Simulation summary

| Compound | Space group | Case | Method | Result |
|---|---|---|---|---|
| ZnMg4Ca | Pmma | - | r2SCAN | ħω_p (intraband, unscreened) 4.96 eV; lowest bare plasma energy over all polarisations 3.78 eV; lowest plasmon frequency 10.60 eV; −ε_1/ε_2 at 633 nm 1.3; solar absorptance α_s (opaque) 23 %; light transmittance τ_v of a 10 nm layer 23 % |
| Rh5WV2 | Pbam | - | r2SCAN | mean Bader basin volume V_Bader of V 9.3 Å³; mean Bader basin volume V_Bader of W 14.5 Å³; mean Bader basin volume V_Bader of Rh 15.4 Å³ |
| In3Rh2NiY3 | P-62m | - | r2SCAN | Fermi-level density of states 0.55 per eV per atom |
| InSr3O | Pm-3m | (111) facet, terminated by half a plane of O over Sr3In | r²SCAN+rVV10 | γ_surf 1.0 J m⁻² |